Simulation summary

Within DFT-r2SCAN, BaCu$_2$Sn (R$\bar{3}$m) is found to have a Cu quadrupolar coupling magnitude of 33.1 MHz, a max. NQR freq. (Cu) of 16.6 MHz, an EFG tensor eigenvalue V$_{zz}$ for Sn of 0.50 ×10²¹ V/m² and a η of the EFG at Sn of 0.00.
Within DFT-r2SCAN, Cs$_2$AmNb$_2$O$_7$ (Cmcm) is found to have a Nb quadrupolar coupling magnitude of 61.4 MHz and a max. NQR freq. (Nb) of 10.2 MHz.
CaScGa2 (Amm2) was studied in DFT-r2SCAN, where its Sc quadrupolar coupling magnitude equals 5.32 MHz and its max. NQR freq. (Sc) equals 1.10 MHz.
Within DFT-r2SCAN, KFeIO$_6$ (P312) is found to have an O quadrupolar coupling magnitude of 7.95 MHz and a max. NQR freq. (O) of 2.32 MHz.
Within r²SCAN+U, MgNi$_2$AsO$_6$ (P1) is found to have an As quadrupolar coupling magnitude of 29.4 MHz and a max. NQR freq. (As) of 14.9 MHz.
Within DFT-r2SCAN, InTiS$_2$ (R$\bar{3}$m) is found to have a Ti quadrupolar coupling magnitude of 12.8 MHz, a max. NQR freq. (Ti) of 2.75 MHz, an EFG tensor eigenvalue V$_{zz}$ for S of 2.30 ×10²¹ V/m², a η of the EFG at S of 0.00, a S quadrupolar coupling magnitude of 3.86 MHz and a max. NQR freq. (S) of 1.93 MHz.
Within r²SCAN+rVV10, Rb$_2$Li$_2$ZrSe$_4$ (C2/m) is found to have a Li quadrupolar coupling magnitude of 0.032 MHz, a max. NQR freq. (Li) of 0.016 MHz, an EFG tensor eigenvalue V$_{zz}$ for Zr of -4.38 ×10²¹ V/m², a η of the EFG at Zr of 0.37, a Zr quadrupolar coupling magnitude of 18.7 MHz and a max. NQR freq. (Zr) of 5.46 MHz.
Within DFT-r2SCAN, CaPd$_2$Al (P6$_3$/mmc) is found to have a Pd quadrupolar coupling magnitude of 49.6 MHz, a max. NQR freq. (Pd) of 14.9 MHz, an EFG tensor eigenvalue V$_{zz}$ for Al of 3.44 ×10²¹ V/m², a η of the EFG at Al of 0.00, an Al quadrupolar coupling magnitude of 12.2 MHz and a max. NQR freq. (Al) of 3.65 MHz.
Within r²SCAN+rVV10, Ba$_2$LaTe$_3$ (P$\bar{3}$m1) is found to have a La quadrupolar coupling magnitude of 5.22 MHz and a max. NQR freq. (La) of 1.12 MHz.
Within r²SCAN+U, CsLuFeO$_3$ (Cmcm) is found to have a Lu quadrupolar coupling magnitude of 1646 MHz, a max. NQR freq. (Lu) of 341 MHz, an EFG tensor eigenvalue V$_{zz}$ for Fe of 25.5 ×10²¹ V/m² and a η of the EFG at Fe of 0.33.
K$_2$NaZn$_2$H$_5$C$_4$O$_{14}$ (P2$_1$/c) was studied in r²SCAN+rVV10, where its Na quadrupolar coupling magnitude equals 4.83 MHz, its max. NQR freq. (Na) equals 2.54 MHz, its EFG tensor eigenvalue V$_{zz}$ for Zn equals 1.70 ×10²¹ V/m², its η of the EFG at Zn equals 0.77, its Zn quadrupolar coupling magnitude equals 5.03 MHz and its max. NQR freq. (Zn) equals 1.38 MHz.
NiInZrTe$_3$ (P2$_1$/m) was studied in r²SCAN+rVV10, where its In quadrupolar coupling magnitude equals 63.0 MHz, its max. NQR freq. (In) equals 10.2 MHz, its EFG tensor eigenvalue V$_{zz}$ for Zr equals -2.51 ×10²¹ V/m², its η of the EFG at Zr equals 0.02, its Zr quadrupolar coupling magnitude equals 10.7 MHz and its max. NQR freq. (Zr) equals 3.20 MHz.
Within r²SCAN+rVV10, SrScInCl$_6$ (P$\bar{3}$1c) is found to have a Sc quadrupolar coupling magnitude of 0.289 MHz, a max. NQR freq. (Sc) of 0.062 MHz, an EFG tensor eigenvalue V$_{zz}$ for In of 0.74 ×10²¹ V/m², a η of the EFG at In of 0.00, an In quadrupolar coupling magnitude of 13.8 MHz and a max. NQR freq. (In) of 2.30 MHz.
Within DFT-r2SCAN, HfZr$_2$CoRh$_2$Al$_3$ (Amm2) is found to have a Zr quadrupolar coupling magnitude of 13.4 MHz, a max. NQR freq. (Zr) of 3.99 MHz, an EFG tensor eigenvalue V$_{zz}$ for Co of 5.20 ×10²¹ V/m², a η of the EFG at Co of 0.18, a Co quadrupolar coupling magnitude of 52.8 MHz and a max. NQR freq. (Co) of 11.3 MHz.
Within r²SCAN+rVV10, KMgRuCl$_6$ (P312) is found to have a Mg quadrupolar coupling magnitude of 1.09 MHz, a max. NQR freq. (Mg) of 0.311 MHz, an EFG tensor eigenvalue V$_{zz}$ for Ru of 17.0 ×10²¹ V/m², a η of the EFG at Ru of 0.69, a Ru quadrupolar coupling magnitude of 189 MHz and a max. NQR freq. (Ru) of 52.6 MHz.
Sc$_2$NiRh (P4/mmm) was studied in DFT-r2SCAN, where its Ni quadrupolar coupling magnitude equals 0.262 MHz, its max. NQR freq. (Ni) equals 0.131 MHz, its EFG tensor eigenvalue V$_{zz}$ for Rh equals -2.07 ×10²¹ V/m² and its η of the EFG at Rh equals 0.00.
HfNb$_2$Ge$_2$ (P4/mbm) was studied in DFT-r2SCAN, where its Nb quadrupolar coupling magnitude equals 17.2 MHz, its max. NQR freq. (Nb) equals 2.86 MHz, its EFG tensor eigenvalue V$_{zz}$ for Ge equals 5.32 ×10²¹ V/m², its η of the EFG at Ge equals 0.62, its Ge quadrupolar coupling magnitude equals 25.2 MHz and its max. NQR freq. (Ge) equals 4.07 MHz.
Within DFT-r2SCAN, Ti2Cr2C3 (C2/m) is found to have a Cr quadrupolar coupling magnitude of 17.6 MHz and a max. NQR freq. (Cr) of 8.89 MHz.
Within r²SCAN+rVV10, C$_{11}$H$_{14}$OS (P$\bar{1}$) is found to have a S quadrupolar coupling magnitude of 37.4 MHz and a max. NQR freq. (S) of 20.5 MHz.
Within DFT-r2SCAN, Ti$_3$Zn$_2$N (P4$_1$32) is found to have a Zn quadrupolar coupling magnitude of 8.60 MHz, a max. NQR freq. (Zn) of 2.58 MHz, an EFG tensor eigenvalue V$_{zz}$ for N of -0.11 ×10²¹ V/m², a η of the EFG at N of 0.00, a N quadrupolar coupling magnitude of 0.056 MHz and a max. NQR freq. (N) of 0.042 MHz.
Within DFT-r2SCAN, marcasite-type manganese diantimonide is found to have a Sb quadrupolar coupling magnitude of 215 MHz and a max. NQR freq. (Sb) of 57.7 MHz.
MgCoCr$_4$O$_8$ (I$\bar{4}$m2) was studied in r²SCAN+U, where its Co quadrupolar coupling magnitude equals 4.61 MHz, its max. NQR freq. (Co) equals 0.983 MHz, its EFG tensor eigenvalue V$_{zz}$ for Cr equals -1.01 ×10²¹ V/m², its η of the EFG at Cr equals 0.54, its Cr quadrupolar coupling magnitude equals 3.66 MHz and its max. NQR freq. (Cr) equals 1.92 MHz.
In2GaAlS4 (I-4) was studied in r²SCAN+rVV10, where its Al quadrupolar coupling magnitude equals 7.33 MHz, its max. NQR freq. (Al) equals 2.20 MHz, its EFG tensor eigenvalue V$_{zz}$ for S equals 7.69 ×10²¹ V/m², its η of the EFG at S equals 0.53, its S quadrupolar coupling magnitude equals 12.9 MHz and its max. NQR freq. (S) equals 6.75 MHz.
Within DFT-r2SCAN, BaCe2MnS5 (I4/mcm) is found to have a Mn quadrupolar coupling magnitude of 28.6 MHz and a max. NQR freq. (Mn) of 8.56 MHz.
Na2HfTeO6 (R-3) was studied in DFT-r2SCAN, where its Hf quadrupolar coupling magnitude equals 184 MHz, its max. NQR freq. (Hf) equals 39.5 MHz, its EFG tensor eigenvalue V$_{zz}$ for Te equals -0.053 ×10²¹ V/m², its η of the EFG at Te equals 0.00, its EFG tensor eigenvalue V$_{zz}$ for O equals 11.2 ×10²¹ V/m² and its η of the EFG at O equals 0.03.
Mg3AsN (R-3c) was studied in DFT-r2SCAN, where its As quadrupolar coupling magnitude equals 2.76 MHz, its max. NQR freq. (As) equals 1.38 MHz, its EFG tensor eigenvalue V$_{zz}$ for N equals -0.10 ×10²¹ V/m², its η of the EFG at N equals 0.00, its N quadrupolar coupling magnitude equals 0.049 MHz and its max. NQR freq. (N) equals 0.037 MHz.
Within DFT-r2SCAN, La3Mg2Pt2AuIn (Amm2) is found to have an In quadrupolar coupling magnitude of 55.5 MHz and a max. NQR freq. (In) of 8.74 MHz.
CsMgPdF5 (Imma) was studied in DFT-r2SCAN, where its Mg quadrupolar coupling magnitude equals 3.24 MHz and its max. NQR freq. (Mg) equals 0.939 MHz.
TiCoRhCu (Pmmm) was studied in DFT-r2SCAN, where its Cu quadrupolar coupling magnitude equals 13.4 MHz and its max. NQR freq. (Cu) equals 6.86 MHz.
Within DFT-r2SCAN, Ta2Co3Ge (P63/mmc) is found to have a Co quadrupolar coupling magnitude of 13.9 MHz, a max. NQR freq. (Co) of 2.87 MHz, an EFG tensor eigenvalue V$_{zz}$ for Ge of -4.65 ×10²¹ V/m², a η of the EFG at Ge of 0.00, a Ge quadrupolar coupling magnitude of 22.0 MHz and a max. NQR freq. (Ge) of 3.67 MHz.
Within DFT-r2SCAN, Y3RhGa3Si2 (P-62m) is found to have a Ga quadrupolar coupling magnitude of 37.7 MHz, a max. NQR freq. (Ga) of 19.0 MHz, an EFG tensor eigenvalue V$_{zz}$ for Si of -4.23 ×10²¹ V/m² and a η of the EFG at Si of 0.00.
C$_7$H$_4$ClFO (P2$_1$/c) was studied in r²SCAN+rVV10, where its Cl quadrupolar coupling magnitude equals 57.2 MHz, its max. NQR freq. (Cl) equals 28.9 MHz, its EFG tensor eigenvalue V$_{zz}$ for F equals 26.9 ×10²¹ V/m² and its η of the EFG at F equals 0.23.